Simulation summary

At the r2SCAN+rVV10 level, CuF2·2H2O (C2/m) shows a net magnetization of 0.00 Bohr magnetons per atom.
According to r2SCAN meta-GGA, K$_3$Y$_3$RhO$_8$ (potassium yttrium rhodium oxide) (R$\bar{3}$m, #166) has a net magnetization of 0.00 Bohr magnetons per atom.
At the r2SCAN meta-GGA level, YCoNi2Ga4 (R-3m) shows a net magnetization of 0.00 Bohr magnetons per atom.
At the GGA-PBEsol level, RbCuGaF6 (P312) shows a net magnetization of 0.11 Bohr magnetons per atom.
At the r2SCAN meta-GGA level, KLiS$_2$O$_7$ (P$\bar{1}$, #2) shows a net magnetization of 0.00 Bohr magnetons per atom.
According to TM, intermetallic MnFe$_3$Pb$_4$ (R3, #146) has a net magnetization of 1.31 Bohr magnetons per atom.
According to WC, Co (R$\bar{3}$m, #166) has a net magnetization of 1.63 Bohr magnetons per atom. When Co (phase not stated) is measured, the saturation moment per atom is 1.72 μB (at absolute zero).
According to r2SCAN meta-GGA, CuZrF$_6$ (copper zirconium fluoride) (P$\bar{3}$1c, #163) has a net magnetization of 0.12 Bohr magnetons per atom.
According to r2SCAN+rVV10, Ca$_7$AgCu$_6$O$_{12}$Cl$_4$ (Amm2, #38) has a net magnetization of 0.02 Bohr magnetons per atom.
At the optPBE-vdW level, OsAlO$_4$ (osmium aluminum oxide) (P2$_1$/c, #14) shows a net magnetization of 0.11 Bohr magnetons per atom.
According to r2SCAN+rVV10, CsKReS$_4$ (cesium potassium rhenium sulfide) (P2$_1$/m, #11) has a net magnetization of 0.14 Bohr magnetons per atom.
At the r2SCAN+U level, K$_3$Cu$_2$NiF$_9$ (potassium copper nickel fluoride) (P$\bar{3}$m1, #164) shows a net magnetization of 0.00 Bohr magnetons per atom.
According to r2SCAN meta-GGA, Mo5Fe3Ni2 (Cm) (at 10 GPa) has a net magnetization of 0.79 Bohr magnetons per atom.
According to AM05, the (1 1 0) surface plane of intermetallic Mn$_2$CoZn (F$\bar{4}$3m, #216) (4.0 Å thin film) has a net magnetization of 2.17 Bohr magnetons per atom.
According to DFT-LDA, Ba2RuHgO6 (Fm-3m) has a net magnetization of 0.20 Bohr magnetons per atom.
At the r2SCAN meta-GGA level, AgCuAl$_2$Te$_4$ (silver copper aluminum telluride) (I$\bar{4}$, #82) shows a net magnetization of 0.00 Bohr magnetons per atom.
At the r2SCAN+rVV10 level, Cd$_2$PCl (I$\bar{4}$2d, #122) shows a net magnetization of 0.00 Bohr magnetons per atom.
According to r2SCAN meta-GGA, Y$_7$HfN$_8$ (yttrium hafnium nitride) (Fm$\bar{3}$m, #225) has a net magnetization of 0.00 Bohr magnetons per atom.
At the r2SCAN meta-GGA level, Sc2Fe2Ge2C (C2/m) shows a net magnetization of 0.00 Bohr magnetons per atom.
According to r2SCAN+U, Ag$_2$GaCrO$_4$ (silver gallium chromium oxide) (P2/m, #10) has a net magnetization of 0.00 Bohr magnetons per atom.
According to r2SCAN+U, Fe$_{15}$O$_{16}$ (iron oxide) (C2/m, #12) has a net magnetization of 0.06 Bohr magnetons per atom.
At the r2SCAN meta-GGA level, Y$_2$CuAs (yttrium copper arsenide) (Amm2, #38) shows a net magnetization of 0.23 Bohr magnetons per atom.
According to r2SCAN+U, LiCo$_2$O$_4$ (lithium cobalt oxide) (C2/c, #15) has a net magnetization of 0.00 Bohr magnetons per atom.
At the r2SCANh level, CaTi$_2$SnO$_6$ (calcium titanium tin oxide) (Amm2, #38) shows a net magnetization of 0.00 Bohr magnetons per atom.